[DFT-HSE06] HgCsFCl2(010) slab in P21/m, #11, 6.7 Å film (remark: doubtful: the cells may differ in a second way, such as a distortion that only some of them made, so their differences needn't come from the stated change): surface ionization potential (IP) = 7.03 eV
[HSE12s] Ga3RhSc4, (110) film, about 9 Å thick: calculated band gap = 0.00 eV
[r2SCAN+rVV10 with HSE06 band edges] BiSb3Te6 in R3m, #160, V_Sb center, site 3a at 0 0 0.6, in the growth that favours it most: formation energy ΔEf with the Fermi level at the center of the bandgap = -0.15 eV
[DFT-r2SCAN] Pt3BBi in C2/m, #12: Fermi-level density of states = 0.43 per eV per atom